Calculated properties

crystal & space group & experiment & method & result \\
\hline
UO2(O2)·4H2O & C2/c & density 3.58 g/cm³ (studtite, synthetic, measured specific gravity) & r2SCAN+rVV10 & shear modulus of elasticity 12.9 GPa; E 33.6 GPa; Poisson coefficient 0.30; crystallographic density D$_x$ 3.90 g cm⁻³; inverse volume compressibility 23.7 GPa; universal anisotropy 2.6 \\
Rh$_2$TiSn intermetallic & No. 139 & - & DFT (PBEsol) & shear modulus of elasticity 78 GPa; E 209 GPa \\
strontium calcium titanium oxide SrCa$_2$Ti$_2$O$_7$ & No. 139 & - & r2SCAN meta-GGA & shear modulus of elasticity 99.5 GPa; E 249 GPa; Poisson coefficient 0.25; crystallographic density D$_x$ 4.25 g cm⁻³; inverse volume compressibility 165 GPa; universal anisotropy 0.03 \\